Q: What does MS0 give for Sr2FeTaO6 (Fm-3m) (remark: other calculations of this phase find no net moment)?
A: The net magnetic moment is 5.0 μB/formula unit.

Q: What does DFT-r2SCAN give for ZnSc₉N₁₀ (P4/m, No. 83) (remark: the magnetic order is undecided)?
A: The net magnetic moment is 0.58 μB/formula unit.